| formula | symmetry | theory | remark | result |
|---|---|---|---|---|
| LaYAlScO6 | R3 | PBE | - | volume of the unit cell (hexagonal axes, 30 atoms) 428.0 Å³ |
| HfNb2TiO8 | P2/m | MACE-MPA-0 (machine-learned potential) | - | volume of the unit cell 144.9 Å³; number of formula units Z 1 |
| Ba4MgSe5 | R-3m | r2SCAN | - | volume of the unit cell (hexagonal axes, Z = 3) 993.2 Å³ |
| MnTaO4 | No. 13 | r2SCAN | - | volume of the unit cell 130.4 Å³; number of formula units Z 2 |
| HeSiO2 | No. 115 | PBE0 | - | volume of the unit cell (4 atoms) 63.40 Å³; volume per atom 15.85 Å³ |
| β-potassium hexafluoroaluminate | No. 87 | r2SCAN | - | volume of the unit cell (100 atoms) 1508 Å³; volume per atom 15.08 Å³ |
| lithium iron nitride | No. 72 | PBEsol | - | volume of the unit cell 211.0 Å³; number of atoms in the cell 24 |
| palladium(II) selenide | No. 135 | PBE+D3 | - | volume of the unit cell (48 atoms) 948.0 Å³ |
| aluminium arsenate | No. 82 | PET-OMat-S (machine-learned potential) | - | volume of the unit cell (Z = 2) 204.5 Å³; volume per atom 17.04 Å³ |
| CsF2 | I4/mmm | PET-MAD-S 1.6 (machine-learned potential) | - | volume of the unit cell 133.2 Å³; number of atoms in the cell 6 |
| Be3VN3 | P-6m2 | r2SCAN | - | volume of the unit cell (7 atoms) 50.54 Å³ |
| BaCu4O4 | P4/nbm | r2SCAN | - | volume of the unit cell (18 atoms) 266.2 Å³ |
| Rh3PtNi2Al6 | No. 99 | r²SCAN+rVV10 | - | volume of the unit cell 154.3 Å³; number of formula units Z 1; volume per atom 12.86 Å³ |
| Ti3P2S3 | No. 189 | PBE | - | volume of the unit cell (8 atoms) 135.5 Å³ |
| Au | Im-3m | rVV10 | - | volume of the unit cell 37.39 Å³; number of atoms in the cell 2 |
| Bi2Te2S | R3m | r²SCAN+rVV10 | - | volume of the unit cell (hexagonal axes) 475.7 Å³; number of atoms in the cell 15 |
| AlP | R-3m | PET-OMat-S (machine-learned potential) | - | volume of the unit cell (hexagonal axes, Z = 6) 257.6 Å³ |
| AlSn3Sb3 | P3m1 | r²SCAN+rVV10 | - | volume of the unit cell (Z = 1) 207.8 Å³ |
| ReMoS2Se2 | No. 156 | PBE+D3(BJ) | - | volume of the unit cell 108.9 Å³; number of formula units Z 1; volume per atom 18.15 Å³ |
| Sn2CdS2Se | No. 156 | r2SCAN | - | volume of the unit cell 145.0 Å³; number of atoms in the cell 6 |
| CsTlHfF6 | No. 156 | PBE | - | volume of the unit cell 178.5 Å³; number of formula units Z 1; volume per atom 19.84 Å³ |
| CuSn4 | No. 152 | r²SCAN+rVV10 | - | volume of the unit cell (15 atoms) 359.7 Å³ |
| KAcPb2Se4 | No. 139 | r2SCAN | - | volume of the unit cell 499.6 Å³; number of atoms in the cell 16 |
| NiCo6Ge | No. 187 | PBEsol | - | volume of the unit cell 85.45 Å³; number of atoms in the cell 8 |
| Fe3MnCo2Ni6 | No. 6 | PET-OMat-S (machine-learned potential) | - | volume of the unit cell 134.6 Å³; number of atoms in the cell 12; volume per atom 11.22 Å³ |
| Cs8AuTl6In5 | No. 167 | r²SCAN+rVV10 | - | volume of the unit cell (hexagonal axes) 5351 Å³; number of formula units Z 6 |
| IrSnS4 | No. 10 | r²SCAN+D3(BJ)-ATM | - | volume of the unit cell (6 atoms) 116.2 Å³ |
| Mg2SeS | No. 51 | r2SCAN | - | volume of the unit cell 181.8 Å³; number of atoms in the cell 8 |
| cotunnite-type SrH2 | Pnma | r²SCAN+D3 | - | volume of the unit cell 174.6 Å³; number of formula units Z 4 |
| CuTaNbSb3 | No. 24 | PET-OMAD-S (machine-learned potential) | - | volume of the unit cell (Z = 4) 462.2 Å³; volume per atom 19.26 Å³ |
| Mn3Ir | No. 221 | LDA | doubtful | volume of the unit cell 44.43 Å³; number of atoms in the cell 4 |
| RuFe2Pt | No. 123 | PBEsol | - | volume of the unit cell 51.35 Å³; number of formula units Z 1; volume per atom 12.84 Å³ |